Within r²SCAN+rVV10, Tl2AuNbO4 (Cm) is found to have a total magnetic moment per atom of 0.00 μ_B/atom. PrCo5P3 (Cmcm) was studied in PBE (remark: 4f moments left out), where its total magnetic moment per atom equals 0.00 μ_B/atom. A two-dimensional (2D) nanosheet of manganese(III) chloride (MnCl3) (P3_212) (2 layers thick) was studied in r²SCAN+rVV10 (remark: not the ground state), where its total magnetic moment per atom equals 1.00 μ_B/atom. Fe2Se3 (Cc) was studied in r2SCAN, where its total magnetic moment per atom equals 0.00 μ_B/atom. Within PBE, Ta2Ru3RhB4 (P1) is found to have a total magnetic moment per atom of 0.00 μ_B/atom. silver diphosphide (AgP2) (P2_1/c) was studied in HSE06, where its total magnetic moment per atom equals 0.00 μ_B/atom. Within r²SCAN+rVV10, K2Ag2SiTe4 (Ibam) is found to have a total magnetic moment per atom of 0.00 μ_B/atom. cubic praseodymium aluminate was studied in r2SCAN (remark: 4f moments left out), where its total magnetic moment per atom equals 0.00 μ_B/atom. Within PBE, cubic double perovskite BYNO is found to have a total magnetic moment per atom of 0.00 μ_B/atom. LaC6 (P63/mmc) was studied in r2SCAN, where its total magnetic moment per atom equals 0.00 μ_B/atom. Within PBE, Ir3Be5 (Cmmm) is found to have a total magnetic moment per atom of 0.00 μ_B/atom. a (11-20)-oriented CoFe surface (R-3m) (film 8.7 angstroms in thickness) was studied in PBEsol, where its total magnetic moment per atom equals 2.18 μ_B/atom. AuI2Br (I4/mcm) was studied in r²SCAN+rVV10, where its total magnetic moment per atom equals 0.00 μ_B/atom. rock salt lead telluride (Fm-3m) was studied in r²SCAN+rVV10, where its total magnetic moment per atom equals 0.00 μ_B/atom. Within LDA, tin sesquioxide (Sn2O3) (Pmn2_1) is found to have a total magnetic moment per atom of 0.00 μ_B/atom. ZrMnCu2Be2 (Cmmm) was studied in r2SCAN, where its total magnetic moment per atom equals 0.00 μ_B/atom. Within rev-vdW-DF2, SrI2 (Pnma) is found to have a total magnetic moment per atom of 0.00 μ_B/atom. Within r2SCAN, Pd2ZnAs (Cmcm) is found to have a total magnetic moment per atom of 0.00 μ_B/atom. Within r2SCAN, lithium nitride (Li3N) (R-3m) is found to have a total magnetic moment per atom of 0.00 μ_B/atom. Within PBE, Lu6RuTe2 (P-62m) is found to have a total magnetic moment per atom of 0.00 μ_B/atom. Within r²SCAN+rVV10, Ba4Bi3Po5 (P-3m1) is found to have a total magnetic moment per atom of 0.00 μ_B/atom. Within r²SCAN+rVV10, Zn3BeTe4 (I-42m) is found to have a total magnetic moment per atom of 0.00 μ_B/atom. Li2NiCu5 (F222) was studied in r2SCAN, where its total magnetic moment per atom equals 0.00 μ_B/atom. Within r2SCAN, Ba6PdHg3 (Immm) is found to have a total magnetic moment per atom of 0.05 μ_B/atom.